HSE06 gives valence-band holes in Nd1 Rb1 Te2 in R-3m a Seebeck coefficient α for a doping density of 1e+18/cm³ at 900 K of 651 μV/K, a Seebeck coefficient α for a doping density of 1e+19/cm³ at 900 K of 453 μV/K, a Seebeck coefficient α for a doping density of 1e+20/cm³ at 900 K of 259 μV/K and a Seebeck coefficient α for a doping density of 1e+21/cm³ at 900 K of 99 μV/K. r²SCAN + spin-orbit coupling predicts that valence-band holes in O4 W1 Zn1 in C2/c has a Seebeck coefficient α for a doping density of 1e+18/cm³ at 900 K of 772 μV/K, a Seebeck coefficient α for a doping density of 1e+19/cm³ at 900 K of 574 μV/K, a Seebeck coefficient α for a doping density of 1e+20/cm³ at 900 K of 377 μV/K and a Seebeck coefficient α for a doping density of 1e+21/cm³ at 900 K of 189 μV/K.